Computed values

## PuTlNa₂I₆ in #146
r2SCAN+U results
unsigned on-site spin magnetic moment (Pu, w/ SOC): 4.77 μ_B
total spin magnetization with SOC: 4.86 μB per formula unit

## AuCoTa in #107
r²SCAN results
unsigned on-site spin magnetic moment (Co, w/ SOC): 1.23 μ_B

## Bi₄Ba₆O in #128
r2SCAN+rVV10 results
unsigned on-site spin magnetic moment (Bi, w/ SOC): 0.15 μ_B

## hübnerite (WMnO₄)
r2SCAN+U results
unsigned on-site spin magnetic moment (Mn, w/ SOC): 4.18 μ_B

## Pu₂TlRb₃O₉ in #164
r2SCAN+U results
unsigned on-site spin magnetic moment (Pu, w/ SOC): 1.34 μ_B

## HgGdSbO in #129
r²SCAN results
unsigned on-site spin magnetic moment (Gd, w/ SOC): 6.85 μ_B

## IrCaSr₂O₆ in #225
r²SCAN results
unsigned on-site spin magnetic moment (Ir, w/ SOC): 1.08 μ_B
unsigned on-site spin magnetic moment (O, w/ SOC): 0.14 μ_B

## Ru₂BiO₆ in #162
r²SCAN results
unsigned on-site spin magnetic moment (Ru, w/ SOC): 1.28 μ_B
unsigned on-site spin magnetic moment (O, w/ SOC): 0.19 μ_B

## NpGaBa₂O₆ in #225
r²SCAN results
unsigned on-site spin magnetic moment (Np, w/ SOC): 1.67 μ_B
total spin magnetization with SOC: 1.88 μB per formula unit

## NpRbCsS₃ in #15
r2SCAN+rVV10 results
unsigned on-site spin magnetic moment (Np, w/ SOC): 2.70 μ_B
total spin magnetization with SOC: 2.88 μB per formula unit

## PuNiIr in Imma
r²SCAN results
unsigned on-site spin magnetic moment (Pu, w/ SOC): 4.54 μ_B
unsigned on-site spin magnetic moment (Ni, w/ SOC): 0.34 μ_B
unsigned on-site spin magnetic moment (Ir, w/ SOC): 0.28 μ_B
total spin magnetization with SOC: 4.44 μB per formula unit

## PuCaNa₂F₈ in #119
r2SCAN+U results
unsigned on-site spin magnetic moment (Pu, w/ SOC): 3.43 μ_B
total spin magnetization with SOC: 3.85 μB per formula unit

## UMgCsSe₃ in #11
r2SCAN+rVV10 results
unsigned on-site spin magnetic moment (U, w/ SOC): 2.53 μ_B
total spin magnetization with SOC: 2.89 μB per formula unit

## U₂CeCs₃S₆ in #12
r2SCAN+rVV10 results
unsigned on-site spin magnetic moment (Ce, w/ SOC): 1.02 μ_B
unsigned on-site spin magnetic moment (U, w/ SOC): 2.41 μ_B

## MgMnPt2 in I4/mmm
r²SCAN results
unsigned on-site spin magnetic moment (Mn, w/ SOC): 4.09 μ_B

## Cs3Hg2MnCl9 in R-3m
r2SCAN+U+rVV10 results
unsigned on-site spin magnetic moment (Mn, w/ SOC): 4.50 μ_B

## WMnLa₃O₆S₃ in #176
r²SCAN results
unsigned on-site spin magnetic moment (Mn, w/ SOC): 3.50 μ_B

## VIBr in #11
r2SCAN+U+rVV10 results
unsigned on-site spin magnetic moment (V, w/ SOC): 2.59 μ_B

## Ni₂BiO₄ in #227
r²SCAN results
unsigned on-site spin magnetic moment (Ni, w/ SOC): 1.51 μ_B
total spin magnetization with SOC: 3.11 μB per formula unit

## CoSrTeO₆ in #5
r2SCAN+U results
unsigned on-site spin magnetic moment (Co, w/ SOC): 0.94 μ_B

## AmGdRa₂O₆ in #225
r²SCAN results
unsigned on-site spin magnetic moment (Gd, w/ SOC): 6.80 μ_B
unsigned on-site spin magnetic moment (Am, w/ SOC): 3.78 μ_B

## Fe6CoPt12 in R-3
r²SCAN results
unsigned on-site spin magnetic moment (Fe, w/ SOC): 3.36 μ_B
unsigned on-site spin magnetic moment (Co, w/ SOC): 2.25 μ_B
unsigned on-site spin magnetic moment (Pt, w/ SOC): 0.38 μ_B
total spin magnetization with SOC: 26.13 μB per formula unit

## ScHfCuGa in F-43m
r²SCAN results
unsigned on-site spin magnetic moment (Sc, w/ SOC): 0.26 μ_B
unsigned on-site spin magnetic moment (Hf, w/ SOC): 0.25 μ_B
total spin magnetization with SOC: 0.87 μB per formula unit

## Ir₂Co in #12
r²SCAN results
unsigned on-site spin magnetic moment (Co, w/ SOC): 2.03 μ_B
unsigned on-site spin magnetic moment (Ir, w/ SOC): 0.29 μ_B

## PuMnPb₂O₆ in #12
r2SCAN+U results
unsigned on-site spin magnetic moment (Mn, w/ SOC): 3.35 μ_B
unsigned on-site spin magnetic moment (Pu, w/ SOC): 2.48 μ_B

## PdNiTeO₆ in #102
r2SCAN+U results
unsigned on-site spin magnetic moment (Ni, w/ SOC): 1.65 μ_B

## BaPdNpO6 in P-31c
r²SCAN results
unsigned on-site spin magnetic moment (Np, w/ SOC): 0.95 μ_B
total spin magnetization with SOC: 0.94 μB per formula unit

## KCuSbBr6 in C2
r2SCAN+U+rVV10 results
unsigned on-site spin magnetic moment (Cu, w/ SOC): 0.50 μ_B

## VNb₂Sb in #131
r²SCAN results
unsigned on-site spin magnetic moment (V, w/ SOC): 1.18 μ_B

## IrFeYGe₂ in #119
r²SCAN results
unsigned on-site spin magnetic moment (Fe, w/ SOC): 2.48 μ_B

## Au₂AgMn in #119
r²SCAN results
unsigned on-site spin magnetic moment (Mn, w/ SOC): 4.33 μ_B

## CuInPuS3 in Cmcm
r²SCAN results
unsigned on-site spin magnetic moment (Pu, w/ SOC): 3.93 μ_B